Computed values

Calculations on ordered Sr₁.₅Ca₁.₅Ga₂ [Amm2, #38] with r²SCAN yield an E_above_hull of 69 meV atom⁻¹, a cohesive energy (E_coh) of 2.67 eV/atom, an electronic DOS g(EF) of 0.79 per eV per atom, a γ_band of 9.35 mJ/(mol K²) and a ρ_calc of 3.47 g cm⁻³.